Calculations on La2S6ScV (space group P21/c, #14) (evaluated at temperature T = 300 K) with DFT (r2SCAN) yield a lattice thermal conductivity within one 100 nm grain (a) of 1.5 W/(m K), a lattice thermal conductivity within one 100 nm grain (b) of 1.9 W/(m K) and a lattice thermal conductivity within one 100 nm grain (c) of 2.1 W/(m K).